Simulation summary

vdW-DF gives CoPd5 (P-6m2) (remark: another spin order may be lower) a M<sub>tot</sub> per f.u. of 3.13 μ_B. hybrid DFT (HSE06) gives Ag<sub>4</sub>CdFe<sub>2</sub>O<sub>8</sub>Sn (#12) a M<sub>tot</sub> per f.u. of 0.00 μ_B. hybrid DFT (HSE06) predicts that TlPt2Se3 (P-3m1) has a M<sub>tot</sub> per f.u. of 0.00 μ_B. DFT (r2SCAN) predicts that CuNi (#227) has a M<sub>tot</sub> per f.u. of 0.43 μ_B. revTPSS gives Mn<sub>2</sub>PdZn (#123) (remark: not the ground state) a M<sub>tot</sub> per f.u. of 8.02 μ_B. r2SCAN+rVV10 gives Tl2Sn2S3 (C2/c) a M<sub>tot</sub> per f.u. of 0.00 μ_B. DFT (r2SCAN) predicts that CaRh4As2 (P42/mnm) has a M<sub>tot</sub> per f.u. of 0.00 μ_B. TPSS predicts that CoFe<sub>2</sub>Ni (#123) has a M<sub>tot</sub> per f.u. of 7.83 μ_B. DFT (PBE) predicts that Pb2TiTaO6 (P4/mmm) (remark: doubtful) has a M<sub>tot</sub> per f.u. of 0.23 μ_B. DFT (r2SCAN) predicts that InPb<sub>2</sub>Sn (#123) has a M<sub>tot</sub> per f.u. of 0.00 μ_B. r2SCAN+U+rVV10 gives CoF<sub>2</sub>I (#12) a M<sub>tot</sub> per f.u. of 0.00 μ_B. mTASK gives AuCrSe2 (R3m) (remark: other calculations of this phase find no net moment) a M<sub>tot</sub> per f.u. of 3.0 μ_B. DFT (r2SCAN) gives AlEuHRh (#129) a M<sub>tot</sub> per f.u. of 7.0 μ_B. r2SCAN+rVV10 gives InO<sub>6</sub>TeTl (#102) a M<sub>tot</sub> per f.u. of 0.00 μ_B. r2SCAN+U predicts that CdFeO<sub>8</sub>Sc<sub>4</sub> (#216) has a M<sub>tot</sub> per f.u. of 0.00 μ_B. DFT (r2SCAN) predicts that Rh<sub>3</sub>V (#194) has a M<sub>tot</sub> per f.u. of 0.00 μ_B. DFT (r2SCAN) predicts that AsNpSe (#11) has a M<sub>tot</sub> per f.u. of 0.00 μ_B. r2SCAN+rVV10 predicts that AuO<sub>4</sub>P (#15) has a M<sub>tot</sub> per f.u. of 0.00 μ_B. HSE06+D3 gives orthoferrite FeO<sub>3</sub>Yb (#62) (remark: in its own antiferromagnetic order) a M<sub>tot</sub> per f.u. of 0.00 μ_B. r2SCAN+SOC predicts that AlFeSn (#107) (remark: other calculations of this phase find no net moment) has a M<sub>tot</sub> per f.u. of 1.00 μ_B. DFT (r2SCAN) predicts that CrGa<sub>2</sub>Ir<sub>2</sub>NiTi<sub>2</sub> (#115) (remark: doubtful) has a M<sub>tot</sub> per f.u. of 1.09 μ_B. DFT (r2SCAN) predicts that BO<sub>3</sub>Sb (#9) has a M<sub>tot</sub> per f.u. of 0.00 μ_B. DFT (r2SCAN) predicts that BFe<sub>3</sub> (#86) has a M<sub>tot</sub> per f.u. of 7.27 μ_B. LDA+U predicts that C<sub>10</sub>H<sub>24</sub>Cu<sub>2</sub>N<sub>4</sub>O<sub>8</sub> (#2) (remark: not the ground state) has a M<sub>tot</sub> per f.u. of 2.00 μ_B.